First-principles data

F on the O site (F(O)) in CaO4Sc2 (Fd-3m, no. 227) was studied in r2SCAN with HSE06 band edges (remark: further charges may be stable), where its unpaired-spin count for q = +1 equals 0.00 and its unpaired-spin count for q = 0 equals 1.

Within r2SCAN, Zr2PdGa3 (P63/mmc) is found to have a volume of 17.0 A^3/atom.

Hole carriers in Br7STa3 (Cm, no. 8) was studied in HSE06 + SOC (remark: The holes are so heavy that they may hop rather than move in bands, which the calculation assumes), where its S at carrier concentration 1e+18 cm⁻³ and T = 900 K equals 756 μV K⁻¹, its S at carrier concentration 1e+19 cm⁻³ and T = 900 K equals 598 μV K⁻¹, its S at carrier concentration 1e+20 cm⁻³ and T = 900 K equals 399 μV K⁻¹ and its S at carrier concentration 1e+21 cm⁻³ and T = 900 K equals 196 μV K⁻¹.

Within revTPSS, N5Na5V2 (C2/m, no. 12) is found to have a magnetization M of 0.00 μ_B/atom.

a-Ge33Sb20Se47 was studied in r2SCAN with HSE06's shift (remark: a learned potential made the glass; this method failed a lab check: Tauc gap, between like materials), where its calculated Tauc band gap equals 0.797 eV.

amorphous Sn46In27Zr27 oxide was studied in r2SCAN+rVV10 (remark: a learned potential made the glass), where its average In Born effective charge Z* equals 3.39 e, its average O Born effective charge Z* equals -2.23 e, its average Sn Born effective charge Z* equals 4.14 e and its average Zr Born effective charge Z* equals 4.93 e.

Within r2SCAN+U, MoSi2O6 (C2/c) is found to have a magnetization M of 0.22 μ_B/atom.

Within r2SCAN, AsPZr2 (R3m, no. 160) is found to have an optical absorption per unit volume of a small spherical particle in water between 400 and 700 nm of 13 μm²/μm³ and an optical absorption per unit volume of a small spherical particle in water between 700 and 1350 nm of 4.9 μm²/μm³.

Within r2SCAN, B3IrU (P63/mmc, no. 194) is found to have a DOS(EF) (with SOC) of 0.69 per eV per atom.

Within HSE06, Gd on the Ge site in glassy Ge33.33O66.67 (remark: this method missed its lab check; a learned potential made the glass) is found to have a standard deviation over sites of the vertical charge transition level above the VBM, charge 0 to -1 of 0.21 eV and a standard deviation over sites of the vertical charge transition level above the VBM, charge -1 to 0 of 0.20 eV.

Within r2SCAN+rVV10 shifted to the HSE06 gap, C6H15Cu6NS5 (P-1, no. 2) is found to have a calculated offset of the absorption onset above the band gap of 0.13 eV, a photon energy at which the direct absorption coefficient reaches 10 μm⁻¹ of 3.22 eV, a direct contribution to the absorption coefficient at 589 nm of 0.00 per μm and an ideal PCE at 0.5 μm absorber thickness (direct transitions only) of 9.3 %.

CaGeF6 (Fm-3m) was studied in HSE06, where its calculated bandgap equals 8.82 eV.

Within r2SCAN, La3Cu2Al4 (C2/m) is found to have a mean atoms-in-molecules (AIM) charge on La of 1.24 e, a mean atoms-in-molecules (AIM) charge on Cu of -1.52 e and a mean atoms-in-molecules (AIM) charge on Al of -0.17 e.

Within r2SCAN, CaAcBiTe (R3m) is found to have a r2SCAN band gap without spin-orbit coupling of 0.65 eV.

Within r2SCAN, B2S4Sr (P21/c, no. 14) (at T = 300 K) is found to have a phonon thermal conductivity (κph) of 2.1 W/m·K, a lattice contribution to thermal conductivity in the isotopically pure limit of 2.2 W/m·K, a κph with boundary scattering for 100 nm grains of 1.7 W/m·K, a lattice heat diffusivity of 1.3 mm²/s, a CV per unit volume of 1.68 MJ/(m³ K) and a heat-capacity-weighted anharmonic linewidth (% of frequency) of 1.7.

Within PBEsol, Ru3ZnZr8 (P4/mmm, no. 123) is found to have an elastic tensor component C33 of 175.3 GPa, an elastic tensor component C44 of 66.76 GPa, a Hill-averaged Poisson ratio of 0.311, a longitudinal sound velocity vl (polycrystalline) of 5.164 km/s, a shear sound speed (polycrystalline) of 2.707 km/s and a Debye temperature from elastic wave velocities of 339.1 K.

Within HSEsol, CsTlCu2Br4 (I222) (remark: doubtful: this method may have relaxed the cell to another structure than the given one) is found to have a calculated Eg^dir of 4.085 eV and a hole effective mass mh* harmonically averaged over directions of 1.569 m0.

BrHOSr (C2/m, no. 12) was studied in HSE06, where its calculated bandgap equals 5.68 eV.

Within r2SCAN+rVV10, Pd2InF8 (C2/m) is found to have a nearest-neighbour bond length d(Pd–F) of 1.95 Å and a nearest-neighbour bond length d(In–F) of 2.06 Å.

Within optPBE-vdW, Ge3Nb2 (I4/mmm, no. 139) is found to have a volume of 16.9 A^3/atom.

Bi2S2Te (C2/m) (-0.75% uniaxial strain along [100]) was studied in rev-vdW-DF2, where its lowest optical-branch frequency at the BZ center (negative for an imaginary mode) equals 46.58 cm-1.

NbBr5 (P-1) was studied in r2SCAN+rVV10 shifted to the HSE06 gap, where its calculated offset of the absorption onset above the band gap equals 0.13 eV, its photon energy at which the direct absorption coefficient reaches 10 μm⁻¹ equals 2.66 eV, its direct contribution to the absorption coefficient at 589 nm equals 0.00 per μm and its ideal PCE at 0.5 μm absorber thickness (direct transitions only) equals 11.2 %.

Within r2SCAN, the (101) surface of TiRu4Al3 (I4/mmm) (ending in half a plane of Ru over Ti and, on the other side, ending in half a plane of Ru over Al, Ru, Al, Ru and Al) is found to have a mean E_surf of 2.87 J/m² and an isotropic part of the mean tensile surface stress of 2.3 N/m.

Within r2SCAN, Ca2WO5 (C2) (remark: signs depend on the cell's orientation) is found to have a 63 component of the linear electro-optic tensor r of -0.04 pm/V and a 41 component of the linear electro-optic tensor r of -0.01 pm/V.